## LiMg$_2$InSe$_4$ in Pmn2$_1$, H$_{i}$ defect, under the most favorable growth conditions for the defect
r2SCAN+rVV10 with HSE06 band edges results
formation energy ΔE$_f$ with the Fermi level at the center of the bandgap: 1.51 eV

## ScPSe$_3$S in P$\bar{1}$, Br$_{Se}$ defect, Wyckoff position 2i (0.41, 0.26, 0.37), at the chemical potential limit that most favours the defect
r2SCAN+rVV10 with HSE06 band edges results
formation energy ΔE$_f$ with the Fermi level at the center of the bandgap: 1.19 eV